Compound; Space group; Functional; Result
Al8Zn; I4/mmm; r2SCAN meta-GGA; "Zn 3d electron count per atom (filled states) 9.9; occupied Zn 3d band center relative to the Fermi level -7.96 eV; Al 3p electron count per atom (filled states) 2.2; occupied Al 3p band center relative to the Fermi level -4.53 eV"
Mg3Rh4Sn; R-3m; r2SCAN meta-GGA; "Rh 4d electron count per atom (filled states) 8.7; occupied Rh 4d band center relative to the Fermi level -2.06 eV; Sn 5s electron count per atom (filled states) 1.3; occupied Sn 5s band center relative to the Fermi level -8.31 eV; Sn 5p electron count per atom (filled states) 2.8; occupied Sn 5p band center relative to the Fermi level -3.90 eV"
Heusler GeMnRh2; Fm-3m; r2SCAN meta-GGA; "Rh 4d electron count per atom (filled states) 8.4; occupied Rh 4d band center relative to the Fermi level -3.31 eV; Mn 3d electron count per atom (filled states) 5.6; occupied Mn 3d band center relative to the Fermi level -3.12 eV; Ge 4s electron count per atom (filled states) 1.4; occupied Ge 4s band center relative to the Fermi level -10.26 eV"
Fe4InRh5; P4/mmm; r2SCAN meta-GGA; "In 5p electron count per atom (filled states) 2.2; occupied In 5p band center relative to the Fermi level -4.07 eV"
Ca3In2Ge3O12; Ia-3d; r2SCAN meta-GGA; "In 5s electron count per atom (filled states) 0.5; mean energy of the filled indium 5s states measured from the valence band edge -4.89 eV; In 5p electron count per atom (filled states) 0.7; mean energy of the filled indium 5p states measured from the valence band edge -3.10 eV; Ge 4s electron count per atom (filled states) 0.6; mean energy of the filled germanium 4s states measured from the valence band edge -6.48 eV"
C8H8CdN6S2; P21/c; r²SCAN+rVV10; "Cd 4d electron count per atom (filled states) 10; mean energy of the filled cadmium 4d states measured from the valence band edge -6.74 eV; C 2p electron count per atom (filled states) 2.6; mean energy of the filled carbon 2p states measured from the valence band edge -4.67 eV; N 2p electron count per atom (filled states) 3.7; mean energy of the filled nitrogen 2p states measured from the valence band edge -4.42 eV"
ScRh5Al4; P4/mmm; r2SCAN meta-GGA; "Sc 3d electron count per atom (filled states) 1.8; occupied Sc 3d band center relative to the Fermi level -2.99 eV; Rh 4d electron count per atom (filled states) 8.5; occupied Rh 4d band center relative to the Fermi level -3.39 eV; Al 3p electron count per atom (filled states) 2.1; occupied Al 3p band center relative to the Fermi level -4.62 eV"
CrCs2O10P3; P21/c; r²SCAN+U; "Cs 5p electron count per atom (filled states) 6.0; mean energy of the filled cesium 5p states measured from the valence band edge -6.51 eV; Cr 3d electron count per atom (filled states) 4.0; mean energy of the filled chromium 3d states measured from the valence band edge -2.11 eV; P 3p electron count per atom (filled states) 1.1; mean energy of the filled phosphorus 3p states measured from the valence band edge -5.97 eV"
La4PtTeSe2; P2/m; r²SCAN+rVV10; "Te 5s electron count per atom (filled states) 1.5; occupied Te 5s band center relative to the Fermi level -11.96 eV; Te 5p electron count per atom (filled states) 4.3; occupied Te 5p band center relative to the Fermi level -3.69 eV; Se 4p electron count per atom (filled states) 4.5; occupied Se 4p band center relative to the Fermi level -4.09 eV"
IrO12Rb2U3; R-3m; r2SCAN meta-GGA; "Ir 5d electron count per atom (filled states) 6.4; mean energy of the filled iridium 5d states measured from the valence band edge -3.57 eV; O 2p electron count per atom (filled states) 4.6; mean energy of the filled oxygen 2p states measured from the valence band edge -3.53 eV"
Sc6Co2Au; Immm; r2SCAN meta-GGA; "Sc 3d electron count per atom (filled states) 1.9; occupied Sc 3d band center relative to the Fermi level -1.43 eV; Co 3d electron count per atom (filled states) 8.0; occupied Co 3d band center relative to the Fermi level -1.85 eV; Au 5d electron count per atom (filled states) 9.5; occupied Au 5d band center relative to the Fermi level -5.16 eV"
B2FeY; Pnma; r2SCAN meta-GGA; "Y 4d electron count per atom (filled states) 2.1; occupied Y 4d band center relative to the Fermi level -2.76 eV; Fe 3d electron count per atom (filled states) 6.7; occupied Fe 3d band center relative to the Fermi level -2.34 eV; B 2p electron count per atom (filled states) 2.6; occupied B 2p band center relative to the Fermi level -3.79 eV"
Sr2AgGa; P4/mmm; r2SCAN meta-GGA; "Ag 4d electron count per atom (filled states) 9.9; occupied Ag 4d band center relative to the Fermi level -4.76 eV; Ga 4s electron count per atom (filled states) 1.7; occupied Ga 4s band center relative to the Fermi level -5.71 eV; Ga 4p electron count per atom (filled states) 2.8; occupied Ga 4p band center relative to the Fermi level -1.08 eV"
FrLaS2; R-3m; r²SCAN+rVV10; "La 5d electron count per atom (filled states) 1.7; La 4f electron count per atom (filled states) 0.2; mean energy of the filled lanthanum 4f states measured from the valence band edge -0.49 eV; S 3p electron count per atom (filled states) 4.9; mean energy of the filled sulfur 3p states measured from the valence band edge -0.90 eV"
GeLa6Sn2Te3; C2/m; r²SCAN+rVV10; "Te 5s electron count per atom (filled states) 1.6; occupied Te 5s band center relative to the Fermi level -11.37 eV; Te 5p electron count per atom (filled states) 4.5; occupied Te 5p band center relative to the Fermi level -3.11 eV"
CrIn3Ti4; P4/mmm; r2SCAN meta-GGA; "In 5p electron count per atom (filled states) 2.5; occupied In 5p band center relative to the Fermi level -3.10 eV"
AlIrRhSc; F-43m; r2SCAN meta-GGA; "Al 3p electron count per atom (filled states) 2.2; occupied Al 3p band center relative to the Fermi level -3.97 eV"
Mg6SrY5; Immm; r2SCAN meta-GGA; "Y 4d electron count per atom (filled states) 2.5; occupied Y 4d band center relative to the Fermi level -1.06 eV"
AgBr3CsNa; P21/m; r²SCAN+rVV10; "Cs 5p electron count per atom (filled states) 6.0; mean energy of the filled cesium 5p states measured from the valence band edge -6.89 eV; Ag 4d electron count per atom (filled states) 9.9; mean energy of the filled silver 4d states measured from the valence band edge -2.25 eV; Br 4p electron count per atom (filled states) 5.7; mean energy of the filled bromine 4p states measured from the valence band edge -1.30 eV"
Bi2Pb5Se6Te2; P-3m1; r²SCAN+rVV10; "Te 5s electron count per atom (filled states) 1.9; mean energy of the filled tellurium 5s states measured from the valence band edge -10.78 eV; Te 5p electron count per atom (filled states) 4.3; mean energy of the filled tellurium 5p states measured from the valence band edge -2.31 eV; Se 4p electron count per atom (filled states) 4.6; mean energy of the filled selenium 4p states measured from the valence band edge -2.49 eV"
C12H11FO4S; P-1; r²SCAN+rVV10; "C 2p electron count per atom (filled states) 2.7; mean energy of the filled carbon 2p states measured from the valence band edge -5.21 eV; H 1s electron count per atom (filled states) 0.7; mean energy of the filled hydrogen 1s states measured from the valence band edge -5.67 eV; O 2p electron count per atom (filled states) 4.4; mean energy of the filled oxygen 2p states measured from the valence band edge -4.21 eV"
Ag2Ba8InPt; P2/m; r2SCAN meta-GGA; "Ba 5p electron count per atom (filled states) 6.0; occupied Ba 5p band center relative to the Fermi level -14.63 eV; Pt 5d electron count per atom (filled states) 9.5; occupied Pt 5d band center relative to the Fermi level -3.15 eV; Ag 4d electron count per atom (filled states) 9.9; occupied Ag 4d band center relative to the Fermi level -5.13 eV"
Cl15IrTh6; Im-3m; r²SCAN+rVV10; "Th 6d electron count per atom (filled states) 2.2; mean energy of the filled thorium 6d states measured from the valence band edge -3.95 eV; Th 5f electron count per atom (filled states) 0.5; mean energy of the filled thorium 5f states measured from the valence band edge -3.61 eV; Ir 5d electron count per atom (filled states) 7.5; mean energy of the filled iridium 5d states measured from the valence band edge -3.46 eV"
AgCuF6Pd; P42nm; r²SCAN+U; "Ag 4d electron count per atom (filled states) 9.5; occupied Ag 4d band center relative to the Fermi level -2.14 eV; Cu 3d electron count per atom (filled states) 9.1; occupied Cu 3d band center relative to the Fermi level -4.08 eV; Pd 4d electron count per atom (filled states) 8.1; occupied Pd 4d band center relative to the Fermi level -2.66 eV"